First-principles data

UNBr (P4/nmm)
functional: vdW-DF2
unit cell volume (6 atoms): 139.7 Å³

GaYCaGeO6 (I41/a)
functional: r2SCAN+rVV10
unit cell volume (Z = 16): 1949 Å³

MnTiTe4 (P-3m1)
functional: rVV10
unit cell volume: 163.7 Å³
number of atoms in the cell: 6

AlNaS2 (P-4m2)
functional: GAM
unit cell volume (4 atoms): 92.36 Å³

In2Au2MgSr (P-3m1)
functional: PBEsol
unit cell volume (6 atoms): 141.6 Å³

In5Ni3Cs2 (P6/mmm)
functional: r2SCAN+rVV10
unit cell volume (Z = 1): 342.9 Å³
volume per atom: 34.29 Å³

Pd7Mn (I4/mmm)
functional: PBEsol
unit cell volume (Z = 2): 231.0 Å³

TiNb (Pm-3m)
functional: PBEsol
unit cell volume (Z = 1): 33.45 Å³

Ta3Ge (I-4)
functional: r²SCAN
unit cell volume (32 atoms): 553.0 Å³

Al2MoTi2 (Amm2)
functional: r²SCAN
unit cell volume (Z = 2): 159.0 Å³

GaB3P4 (P-43m)
functional: revPBE+D3(BJ)
unit cell volume: 105.2 Å³
number of formula units Z: 1
volume per atom: 13.15 Å³

Zn2Ag3CuY (Fmm2)
functional: r²SCAN
unit cell volume: 480.2 Å³
number of atoms in the cell: 28
volume per atom: 17.15 Å³